Simulation summary

[r2SCAN+rVV10] La3Sc2Sn3 in P63/mcm, no. 193: unit-cell volume (16 atoms) = 471.8 Å³, volume per atom = 29.49 Å³
[BLYP] molybdenum: unit cell volume (2 atoms) = 32.91 Å³
[r2SCAN] Ca5Ge3O11 in P-1, no. 2: volume of the unit cell (Z = 2) = 519.5 Å³
[PBEsol] CuSnF6 in R-3, no. 148: volume of the conventional unit cell (hexagonal axes) = 321.7 Å³, number of formula units Z = 3